Calculated properties

- ScMo2C3 in P63/mmc: r2SCAN cell volume 129.6 Å³, number of formula units Z 2
- Ba3B2Ti3O12 in P-62m: r2SCAN+D3(BJ)-ATM volume of the conventional unit cell (20 atoms) 254.1 Å³
- SiB2O5 in Ama2: r2SCAN volume of the conventional unit cell 469.1 Å³, number of formula units Z 4, volume per atom 14.66 Å³
- Sr3Ga2SnSi in Imm2: r2SCAN unit cell volume (Z = 2) 405.4 Å³
- BaAg2SiS3Se in P1: PET-OMAD-S (machine-learned potential) conventional cell volume (8 atoms) 184.2 Å³
- AlGaAs2 in Cm: LDA volume of the conventional unit cell 534.6 Å³, number of atoms in the cell 24
- PbGe2O6 in P21212: r2SCAN unit cell volume 191.5 Å³, number of atoms in the cell 18
- InGa2As3 in P63mc: GFN1-xTB (tight binding) conventional cell volume (Z = 2) 294.6 Å³, volume per atom 24.55 Å³
- PbS2 in Pnma: r2SCAN unit cell volume (12 atoms) 327.4 Å³, volume per atom 27.28 Å³
- Sn4SiGe3 in Cm: GFN1-xTB (tight binding) unit-cell volume 448.0 Å³, number of formula units Z 2
- K5BaCrAs4 in Cc: PBE conventional cell volume 1491 Å³, number of atoms in the cell 44
- In2Ga2AlAs5 in R3m: r2SCAN cell volume V (hexagonal axes) 750.9 Å³, number of formula units Z 3
- Ba3WO5Cl2 in Cmcm: r2SCAN cell volume (44 atoms) 926.6 Å³
- Ti6C5 in C2/m: MACE-MPA-0 (machine-learned potential) unit cell volume (Z = 2) 245.5 Å³, volume per atom 11.16 Å³
- rock-salt InP in Fm-3m: SOGGA volume of the unit cell 160.1 Å³, number of atoms in the cell 8
- Hf3WO8 in P1: PBE volume of the unit cell 138.2 Å³, number of atoms in the cell 12, volume per atom 11.52 Å³
- AlGe in Cmc21: PBEsol cell volume 171.0 Å³, number of atoms in the cell 8
- RaB2O4 in Pbcn: r2SCAN+rVV10 unit cell volume 413.8 Å³, number of atoms in the cell 28, volume per atom 14.78 Å³
- B3AlP3As in Pmm2: r2SCAN unit-cell volume (8 atoms) 112.8 Å³
- YNiAlGa in Cmc21: PET-OMat-S (machine-learned potential) cell volume V (16 atoms) 281.3 Å³
- K2Bi2Fe2O7 in P-3m1: PBE+U unit cell volume 266.4 Å³, number of atoms in the cell 13
- Ba2AgScO4 in P4/mmm: HSE06 unit cell volume 142.8 Å³, number of formula units Z 1
- WAl5 in R32: PET-OMAD-S (machine-learned potential) unit cell volume (hexagonal axes) 273.2 Å³, number of atoms in the cell 18, volume per atom 15.18 Å³
- wurtzite CdTe in P63mc: PBE volume of the unit cell 146.5 Å³, number of formula units Z 2
- claudetite II (As2O3) in P21/c: r2SCAN+D4 volume of the unit cell (Z = 4) 335.6 Å³, volume per atom 16.78 Å³
- Ru3IrO8 in P2/m: PBEsol unit cell volume 124.4 Å³, number of atoms in the cell 12
- Y3SbBi2 in P-3m1: LDA unit cell volume 172.4 Å³, number of formula units Z 1
- LaOBr in P4/nmm: PBEsol unit cell volume 124.0 Å³, number of atoms in the cell 6
- BaCaZn2Sn2 in P-3m1: AM05 (remark: doubtful: it relaxed to a cell whose proportions differ from the given one's by over 8%) volume of the conventional unit cell 158.9 Å³, number of formula units Z 1
- PbTa2O6 in Pmma: r2SCAN unit cell volume 258.6 Å³, number of atoms in the cell 18, volume per atom 14.36 Å³
- Hf3Ti3N4 in R32: PET-OMat-S (machine-learned potential) volume of the conventional unit cell (hexagonal axes) 379.8 Å³, number of atoms in the cell 30, volume per atom 12.66 Å³
- Bi2CoFeO6 in P1: r2SCAN+U cell volume (Z = 2) 242.2 Å³